First-principles data

CrFe2O3F3 [P-1, triclinic]
functional: r2SCAN+U
remark: the magnetic order is undecided
max. atomic moment: 4.01 μ_B
saturation magnetization: 0.00 T
energy advantage of parallel spin alignment over the best alternative arrangement: -101.9 meV per magnetic atom

TiSi2C3 [P3m1, trigonal], under biaxial strain of -1.5% in the (0001) plane
functional: LDA
mean atomic volume: 10.6 Å³/atom

CePtGe (cerium platinum germanide) [I4_1md, tetragonal]
functional: r2SCAN
formation energy: -1.14 eV per atom

Cs2PtI4 (cesium platinum iodide) [P4/mmm, tetragonal]
functional: r2SCAN+rVV10
net spin moment: 0.00 μB per atom

Nb6GaSn [Pm-3]
functional: PBE
electronic DOS in a window of about ±0.4 eV centered on the Fermi energy: 1.185 states/eV per atom

HgIn2Se4 (mercury indium selenide) [I-4, tetragonal]
functional: r2SCAN with spin-orbit coupling
CB-edge spin splitting Δc from r2SCAN: 0.000 meV
VB-edge spin splitting Δv from r2SCAN: 0.000 meV
r2SCAN valence-band split-off energy: 0.354 eV
Rashba parameter at the conduction band minimum (r2SCAN): 0.04 eV Å
Rashba parameter at the VBM (r2SCAN): 0.04 eV Å

ScBaGeH [P3m1, trigonal], same cell size and shape as BaAlGeH
functional: PBEsol
avg. NN distance rNN: 2.262 Å
Sc-site bond distance averaged over the first neighbor shell: 1.986 Å

2H-LiNbSe2 [P63/mmc]
functional: optB86b-vdW
net spin moment: 0.00 μB per atom